First-principles data

CdSe0.25Te0.75/InAs0.1875Sb0.8125 interface on CdSe0.25Te0.75(110) by HSE06 + SOC (remark: a layer has next to no gap) -> hole barrier from the first layer into the second -0.762 eV, calculated first layer's gap 1.146 eV, calculated second layer's gap -0.012 eV
In5ScN6 (P-4m2) by HSE06 -> calculated smallest direct gap 1.101 eV
PdTi2Si2 (P4/mbm), neutral missing Si atom, 30-atom cell by r2SCAN -> density of states within about 0.4 eV of the Fermi level 0.623 states/eV per atom
Na2AlGaS4 (I-42m) by PBEsol -> lowest optical phonon at the zone centre (negative if imaginary) 81.32 cm⁻¹, mean electronic relative permittivity 5.196, long-wavelength refractive index (mean over directions) 2.280, birefringence (extraordinary less ordinary index) 0.231
Mg (Im-3m) by r2SCAN -> unscreened plasma energy of free electrons 8.26 eV, lowest plasmon 10.90 eV, plasmonic quality −ε1/ε2 at 633 nm 4.1, sunlight absorbed by an opaque piece 9 %, daylight through a 10 nm film 26 %, mean interband ε2 from 800 to 2500 nm 59
InCs3O3 (P21/c) by r²SCAN+rVV10 -> bulk modulus 36 GPa
ReC2O2I2 (R-3) by r²SCAN+rVV10 shifted to the HSE06 gap -> refractive index at 589 nm (across c) 2.49, refractive index at 589 nm (along c) 3.33
a-Se-Ge-In (22 at.% Ge and 13 at.% In, balance Se) by r²SCAN+rVV10 (remark: a learned potential made the glass) -> density 4.65 g/cm³
VCuLi2S4 (P-42m) by r2SCAN -> net magnetic moment 0.0 μB/atom
Bi2SnZn (I-42d) by PBEsol -> volume 34 Å³/atom
Mo2MnCsO8 (C2/m) by r²SCAN+U -> electron mass (along b) 19 m_e, electron mass (along a) 38 m_e
Ce2LaGe (P21/m) by r2SCAN -> states at the Fermi level 1.21 per eV per atom
V3In (Cmmm) by PBEsol -> formation energy 0.2 eV/atom
Pd5Pt5Al2 (C2/m) by r2SCAN -> absorption of a small sphere in water (400 to 700 nm) 16 μm²/μm³, absorption of a small sphere in water (700 to 1350 nm) 3.2 μm²/μm³
CoRuCaSi2 (I-4m2), (100) slab, 10.0 Å film by PBEsol -> surface energy 2.1 J/m2
Y2Ru2Al (Cmce) by r2SCAN -> states at the Fermi level per eV per atom of its element (Y 4d) 0.41, states at the Fermi level per eV per atom of its element (Ru 4d) 0.77, states at the Fermi level per eV per atom of its element (Al 3p) 0.36